With r2SCAN+U+rVV10, we obtain for monoclinic Rb3VCl6 [C2/c] a spin splitting between the valence band edges of 0.84 eV and an opposite-spin conduction band edge above the CBM of 1.22 eV.
With r2SCAN+rVV10, we obtain for monoclinic Cs2ZnTeS [P21/m] an effective mass of electrons along the crystallographic b axis of 0.17 m₀, an effective mass of electrons normal to the (100) plane of 0.38 m₀ and a c-axis electron effective mass of 0.67 m₀.
Calculations on V3ZnN [Cmcm] with r²SCAN yield an interband ε2 at 0.5 eV of 71, an interband ε2 at 0.75 eV of 63, an interband ε2 at 1 eV of 49, an interband ε2 at 1.25 eV of 36, an interband ε2 at 1.5 eV of 30 and an interband ε2 at 2 eV of 25.
With r²SCAN, we obtain for tetragonal NdTiGe [P4/nmm] an elastic shear modulus of 49 GPa and a Young's modulus E of 122 GPa.
Calculations on monoclinic Mg5Ni [C2/m] with r²SCAN yield a ρ × λ (worst axis) of 15.0 ×10⁻¹⁶ Ω m².
With r2SCAN+U, we obtain for CaMnO3 [Imma] a mean Bader effective charge QB of Ca of 1.61 e, a mean Bader effective charge QB of Mn of 2.03 e and a mean Bader effective charge QB of O of -1.21 e.
Calculations on rhombohedral MgGa2Se4 [R-3m] with PET-OMAD-S+D3(BJ) (machine-learned potential) yield a B0 of 44 GPa.
With r2SCAN+rVV10, we obtain for hexagonal Mo3Se2Te4 [P-6m2] an atomic volume of 24.7 Å3/atom.